First-principles data

[DFT-r2SCAN] O3 Pb1 Tc1 (space group No. 227): average Bader volume per Pb atom = 23.8 Å3, average Bader volume per Tc atom = 10.1 Å3, average Bader volume per O atom = 11.9 Å3
[r2SCAN with HSE06 band edges] cubic hafnium(IV) nitride (space group No. 220), Al incorporated on the Hf sublattice (AlHf), in equilibrium with the host's decomposition products (remark: further charges may be stable): E_form (EF at midgap) = 2.24 eV
[r2SCAN+D3(BJ)-ATM] Bi2 La1 O6 Sc1 (space group No. 146), Si incorporated on the Bi sublattice (SiBi) (site 2 of 2), 1 in every 6 substituted (remark: doubtful): total magnetic moment per cell = 0.125 Bohr magnetons, highest spin moment of any atom = 0.004 Bohr magnetons
[r2SCAN with HSE06 band edges] rhombohedral perovskite lanthanum gallate, La vacancy (VLa), at the chemical potential limit most favorable to the defect (remark: further charges may be stable): E_form (EF at midgap) = 0.37 eV